HfO6Pb2Zr (Cm, No. 8) was studied in r2SCAN, where its volume of the conventional unit cell equals 290.2 Å³, its number of formula units Z equals 2 and its volume per atom equals 14.51 Å³.
FeSb2Sc3Y3 (Amm2, No. 38) was studied in PBEsol, where its volume of the conventional unit cell (Z = 2) equals 422.2 Å³.